LAK predicts that periclase (magnesium monoxide) (-1.2% biaxial strain in the (111) plane) has a calculated bandgap of 6.12 eV. Experimentally, unstrained MgO (NaCl type, Fm-3m) has a band gap of 8.0 eV.
PBE gives MgZn2-type EuMg2 a bulk modulus K of 28 GPa.
HSE06+D3 gives Cd7In2Te10 (C2) a total magnetic moment per atom of 0.00 μB per atom.
r2SCAN predicts that Li2PdAl (F-43m) has a solar absorptance of a flat surface of 16 %, a localized surface plasmon resonance quality factor −ε_1/ε_2 at 633 nm of 3.42, a reflectance at 633 nm of 87 %, a visible light transmittance of a film 10 nm thick of 52 %, a 633 nm reflectivity contrast between light polarizations of 0 points and an E_p,mid/E_p,max of the three principal plasma energies of 1.